Computed values

DFT (PBEsol) run on HgCd7Se8 (space group P3m1, No. 156) finished: unit-cell volume (16 atoms) = 453.5 Å³
SevenNet-l3i5 (machine-learned potential) run on SnRuSr2O6 (space group P4/mmm, No. 123) finished: unit-cell volume = 133.3 Å³, number of atoms in the cell = 10